Calculated properties

TlH5P2O8 (C2/c, No. 15)
functional: r2SCAN
average Bader volume per Tl atom: 32.6 Å^3
average Bader volume per H atom: 1.3 Å^3
average Bader volume per P atom: 2.9 Å^3
average Bader volume per O atom: 17.5 Å^3

YTaFe2 (P4/mmm, No. 123)
functional: r2SCAN
average Bader volume per Y atom: 16.6 Å^3
average Bader volume per Ta atom: 16.1 Å^3
average Bader volume per Fe atom: 19.1 Å^3

Li6NBr3 (Fm-3m, No. 225)
functional: r2SCAN
average Bader volume per Li atom: 4.0 Å^3
average Bader volume per N atom: 28.8 Å^3
average Bader volume per Br atom: 42.4 Å^3

BaTiRhP2 (I-4m2, No. 119)
functional: r2SCAN
average Bader volume per Ba atom: 26.0 Å^3
average Bader volume per Ti atom: 10.1 Å^3
average Bader volume per Rh atom: 19.8 Å^3
average Bader volume per P atom: 24.1 Å^3